Simulation summary

monoclinic Bi2S3 (C2/m) by HSE06 + SOC -> Seebeck coefficient S (undoped, DOS scattering, 300 K) -979 μV/K, Seebeck coefficient S (undoped, DOS scattering, 600 K) -509 μV/K, Seebeck coefficient S (undoped, DOS scattering, 900 K) -347 μV/K